crystal & symmetry & functional & result \\
\hline
Y$_2$MgFe$_2$ & Cmmm & r2SCAN + spin-orbit coupling & spin magnetization 0.42 T \\
potassium amide & P2$_1$/m & r2SCAN+rVV10 & mean onsite force constant of the potassium atoms 41 N/m; mean onsite force constant of the nitrogen atoms 472 N/m; mean onsite force constant of the hydrogen atoms 243 N/m \\
barium orthoborate & Pnnm & r2SCAN meta-GGA & dE_g/dP 46.3 meV/GPa; theoretical dE_g/d ln V -3.22 eV; theoretical hydrostatic deformation potential of the lowest direct gap (dE/d ln V) -3.22 eV; inverse volume compressibility 69.6 GPa \\
CdCr$_4$Se$_8$ & F$\bar{4}$3m & HSE06 hybrid DFT & theoretical energy gap 0.00 eV \\